Simulation summary

Ag1 P1 S2 (space group #15) was studied in HSE, where its calculated least direct gap equals 2.59 eV and its calculated band gap with spin-orbit coupling equals 2.34 eV.
Within HSE, manganese indium vanadium fluoride (MnInVF<sub>6</sub>) (space group #5) is found to have a calculated least direct gap of 3.09 eV.